Formula  Space group  Theory  Remark  Result
cubic Zr₆CuIn  Pm-3, no. 200  HSE12  -  unit cell volume (Z = 1) 170.9 Å³; volume per atom 21.36 Å³
tetragonal LaSm₃O₄Te₂  P4mm, no. 99  HSE  -  unit cell volume (10 atoms) 208.4 Å³
tetragonal PtNi₃Al₄  P4/mmm, no. 123  GGA-PBEsol  -  unit cell volume (8 atoms) 99.03 Å³; volume per atom 12.38 Å³
chalcopyrite silver indium telluride  -  r²SCAN  -  unit cell volume 544.8 Å³; number of atoms in the cell 16
cubic Hf₂RuZn  Fm-3m, no. 225  HSE  -  unit cell volume 281.1 Å³; number of formula units Z 4; volume per atom 17.57 Å³
LuAgSe2  P212121  r²SCAN+rVV10  -  unit cell volume 375.2 Å³; number of atoms in the cell 16
LiTcP  P4/nmm  r²SCAN  -  unit cell volume 91.68 Å³; number of formula units Z 2
rhombohedral Ti₂NiAl₃  R-3m, no. 166  MS-B86bl  -  unit cell volume (hexagonal axes, Z = 3) 268.6 Å³; volume per atom 14.92 Å³
GaAlSb2  R3m  PET-OMat-S+D3(BJ) (machine-learned potential)  -  unit cell volume (hexagonal axes) 347.9 Å³; number of formula units Z 3
1T-tin diselenide  -  r²SCAN+D3(BJ)  -  unit cell volume (3 atoms) 78.85 Å³
trigonal PtRuF₆  P312, no. 149  MACE-MPA-0 (machine-learned potential)  -  unit cell volume 107.1 Å³; number of formula units Z 1
monoclinic NiFeNbO₄F₂  Pm, no. 6  r²SCAN+U  -  unit cell volume 201.8 Å³; number of formula units Z 2
rock-salt AlAs  Fm-3m  PET-MAD-S 1.6 (machine-learned potential)  -  unit cell volume (Z = 4) 146.5 Å³
Fe5Ni3  Cmmm  r²SCAN  -  unit cell volume 182.5 Å³; number of formula units Z 2
orthorhombic HRhS₂  Pmn2₁, no. 31  HSE06+D3(BJ)  -  unit cell volume 119.9 Å³; number of formula units Z 2
tetragonal Ni₅Ag₄  I4/m, no. 87  r²SCAN  -  unit cell volume 250.8 Å³; number of formula units Z 2; volume per atom 13.93 Å³
rhombohedral SnSi₃Ge₄  R3m, no. 160  GGA-PBEsol  -  unit cell volume (hexagonal axes, 24 atoms) 564.1 Å³
Cd2GeSe4  I-42m  r²SCAN  -  unit cell volume 402.0 Å³; number of atoms in the cell 14; volume per atom 28.72 Å³
Sc5InN6  Cmmm  MACE-MPA-0 (machine-learned potential)  -  unit cell volume 280.8 Å³; number of atoms in the cell 24
orthorhombic Nd₂Pt₃P  Fmmm, no. 69  r²SCAN  -  unit cell volume 1019 Å³; number of formula units Z 8
AgCdAlSe3  Cm  r²SCAN  -  unit cell volume 312.6 Å³; number of atoms in the cell 12; volume per atom 26.05 Å³
ZrSiO4  P21  GGA-PBE  -  unit cell volume 211.0 Å³; number of formula units Z 2
orthorhombic Pd₄MnPt₅Ni₄  Amm2, no. 38  MACE-MPA-0 (machine-learned potential)  -  unit cell volume (28 atoms) 398.0 Å³; volume per atom 14.22 Å³
tetragonal La₂Ir₃CuGa₄  P-4m2, no. 115  GGA-PBEsol  -  unit cell volume 184.3 Å³; number of atoms in the cell 10
orthorhombic Ge₂ON₂  Cmc2₁, no. 36  r²SCAN+rVV10  -  unit cell volume (Z = 4) 272.2 Å³; volume per atom 13.61 Å³
Pt2Ag  Cmmm  GGA-PBEsol  doubtful: it relaxed to a cell whose proportions differ from the given one's by over 8%  unit cell volume 184.9 Å³; number of atoms in the cell 12
Cd3BeS4  I-42m  HSE  -  unit cell volume 353.1 Å³; number of formula units Z 2
monoclinic Sc₂InGaN₄  P2/m, no. 10  PET-MAD-S 1.6 (machine-learned potential)  -  unit cell volume (8 atoms) 89.09 Å³
Hg2ZnTe3  Imm2  r²SCAN  -  unit cell volume 396.2 Å³; number of atoms in the cell 12
monoclinic TlTaF₈  C2/m, no. 12  r²SCAN+rVV10  -  unit cell volume (Z = 4) 704.4 Å³
SrCaAu2P2  Imm2  PET-OMat-S (machine-learned potential)  -  unit cell volume 538.9 Å³; number of atoms in the cell 24
hcp Zn  P63/mmc  optB88-vdW  -  unit cell volume 30.09 Å³; number of atoms in the cell 2